Simulation summary

La5Bi4Te (space group Immm) | r2SCAN+rVV10 | energy above the convex hull: 3 meV/atom | atomization energy per atom: 4.82 eV atom⁻¹ | N(E_F): 0.29 per eV per atom | bare Sommerfeld coefficient: 6.9 mJ/(mol K²) | density: 7.69 g/cc | formation energy E_f calculated with spin–orbit coupling (SOC): -1.421 eV atom⁻¹